Computed values

thortveitite-type Sc2Ge2O7, oxygen vacancy, Wyckoff 2c, x = 0, y = 0, z = 0.5, in the chemical potential limit that most favors the defect by r2SCAN with HSE06 band edges (remark: further charges may be stable; The perfect crystal gains by a distortion that a defect or a carrier set off in another calculation, so it is probably unstable at 0 K, and these numbers are for the undistorted form) → formation energy with Fermi level in mid gap 0.19 eV
CsCuPuS3 [Cmcm, orthorhombic] by r2SCAN+rVV10 shifted to the HSE06 gap → refractive index at long wavelengths 2.60, electronic permittivity 6.77, refractive index at 589 nm 3.29, birefringence at long wavelengths 0.652, birefringence at 589 nm 1.655, onset of direct absorption at 1 per μm 1.72 eV